DFT results

[DFT (r2SCAN)] orthorhombic AgCa2N [Cmcm] (remark: metallic, and in good metals electrons carry most of the heat): Pugh's ratio B/G = 1.66, vl = 4.88 km s⁻¹, shear-wave speed cs = 2.82 km s⁻¹, average sound velocity = 3.13 km s⁻¹, T_Debye = 343 K, minimum lattice thermal conductivity = 0.79 W/m-K